Measurements on unstrained KN3 (I4/mcm) find an electronic permittivity of 2.3. DFT (PBEsol) gives potassium azide (KN₃) (R3̄m) ([11̄00]–[112̄0] shear strain: +2.25%) a lowest q = 0 optical phonon frequency ν_opt (minus sign if imaginary) of 125.3 cm⁻¹, an ε∞ (isotropic average) of 2.227 and a n_avg (long-wavelength limit, mean over directions) of 1.492.
PET-MAD-S 1.6 (machine-learned potential) predicts that YCoZn4 (F-43m) (at 5 GPa) has a volume per atom of 15 Å^3/atom.
py-sc-fermi, on r2SCAN's energies with HSE06's band edges gives TiSnO4 (P-421m) (put: acceptor, on: cation, density: saturated, kelvin: 300, level: hse06-edges) a log10 valence-band hole density (cm⁻³, T = 300 K) of 3.7 and an EF − EV at 300 K of 0.95 eV.
HSE06 hybrid DFT gives TiNaKF₆ (P312) a theoretical bandgap of 7.3 eV.
r2SCAN meta-GGA predicts that GaAu₂Mg₄ (R3̄m) has a bulk resistivity times mean free path along the axis where the product is largest of 15.3 ×10⁻¹⁶ Ω m².
DFT (PBEsol) predicts that Al₂NbHf₃ (P3̄m1) has a ΔHf of -0.3 eV/atom.
r2SCAN+U shifted to the HSE06 gap predicts that UYLi₂F₈ (I4̄) has an index of refraction at 589 nm for light polarized perpendicular to the c-axis of 1.56 and a c-axis refractive index at 589 nm of 1.58.
r2SCAN+SOC gives electrons in HoB2C2 (P4/mbm) (remark: The undoped crystal's own electrons and holes change the coefficient by 10 μV/K or more up to 10²⁰ per cm³ at 300 K, up to 10²¹ at 600 K and up to 10²¹ at 900 K, and the second set's often at heavier doping and lower temperature too. Those values hang on the overlap, and on giving electrons and holes the same relaxation time. r2SCAN can close a real gap. In the DFT code and without spin-orbit coupling, HSE06 gives these bands no gap) a maximum S²σ/τ at 300 K of 1.4 ×10¹⁰ W/(m K² s), a maximum S²σ/τ at 600 K of 5.5 ×10¹⁰ W/(m K² s) and a maximum S²σ/τ at 900 K of 10 ×10¹⁰ W/(m K² s).
r2SCAN meta-GGA gives CuIrRh₂ (P4/mmm) an elastic stiffness C11 of 485 GPa, an elastic stiffness C12 of 137 GPa, an elastic stiffness C13 of 196 GPa, an elastic stiffness C33 of 326 GPa, an elastic stiffness C44 of 168 GPa and an elastic stiffness C66 of 133 GPa.
r2SCAN+rVV10 predicts that PdNbS₃ (Pm) (NM calculation) has a volume per atom of 19 Å^3/atom.
r2SCAN with HSE06 band edges gives Cl on O's site in Zn4B6O13 (I-43m) (site 2a at 0 0 0, in the growth that favours it most) (remark: further charges may be stable) a formation energy (charge +1, Fermi level at VBM) of -1.98 eV and a formation energy (charge -1, Fermi level at VBM) of 7.98 eV.
r2SCAN+SOC predicts that Ba4Bi2O (I4mm) (remark: The undoped crystal's own electrons and holes change the coefficient by 10 μV/K or more up to 10¹⁸ per cm³ at 600 K and up to 10¹⁹ at 900 K, and the second set's often at heavier doping and lower temperature too. Those values hang on the gap, and on giving electrons and holes the same relaxation time. r2SCAN usually makes a gap too narrow. HSE06 gives these bands a gap of 0.49 eV) has a 300 K conductivity-to-relaxation-time ratio (undoped) of 0.00078 ×10¹⁸ per Ω m s, a 600 K conductivity-to-relaxation-time ratio (undoped) of 0.073 ×10¹⁸ per Ω m s and a 900 K conductivity-to-relaxation-time ratio (undoped) of 0.42 ×10¹⁸ per Ω m s.